{"compound": "Lu2Si3O9", "space_group": "P-62m, #189", "method": "r²SCAN+D3", "magnetic moment per formula unit [μB]": 0.00}
{"compound": "KBaIr2Ge6", "space_group": "Amm2, #38", "method": "r2SCAN", "magnetic moment per formula unit [μB]": 0.00}
{"compound": "MoO", "space_group": "P42/mmc, #131", "method": "r²SCAN+U", "magnetic moment per formula unit [μB]": 0.00}
{"compound": "YGe3", "space_group": "Cmcm, #63", "method": "LDA", "magnetic moment per formula unit [μB]": 0.00}